Computed values

When AcO6SbSr2 (P21/c, monoclinic) is calculated with r²SCAN, the electric field gradient Vzz at Sb is -1.78 ×10²¹ V/m², the η of the EFG at Sb is 0.90, the abs(CQ) for Sb is 23.4 MHz and the highest Sb NQR frequency is 6.28 MHz.

We ran PBEsol on Mg2O4SnZn (P2/m, monoclinic) and found that its theoretical lowest direct band-gap energy E_dir is 1.194 eV.

We ran HSE06 on Cl2CsN2O6 (P-1, triclinic) and found that its theoretical spin-resolved band gap (one channel) is 4.84 eV.

When CuGaS2(101) (I-42d) deposited on Ca2SiO4(010) (Pnma) is calculated with r2SCAN+rVV10, the work of interfacial separation is 1.40 J/m2, the shortest interfacial contact distance is 1.87 Å and the dipole-induced potential shift at the interface is 2.64 eV.

When AsLa3S2 (Immm, orthorhombic) is calculated with r2SCAN+rVV10, the NN La–S separation is 2.98 Å and the NN La–As separation is 2.99 Å.

We ran r²SCAN on Ba(BrO3)2 (barium bromate) (C2/c, monoclinic) and found that its second-order elastic constant C44 is 20.4 GPa, its second-order elastic constant C55 is 18.1 GPa, its second-order elastic constant C66 is 22.0 GPa, its second-order elastic constant C15 is 4.3 GPa, its second-order elastic constant C25 is -6.4 GPa and its second-order elastic constant C35 is 5.2 GPa.

When LuTiGe (P4/nmm) is calculated with r²SCAN, the R at λ = 450 nm is 53 %, the R at λ = 550 nm is 49 %, the R at λ = 633 nm is 43 % and the R at λ = 650 nm is 42 %.

When CoTi2Zr (Cmcm, orthorhombic) is calculated with r²SCAN, the enthalpy of formation is -0.2 eV atom⁻¹.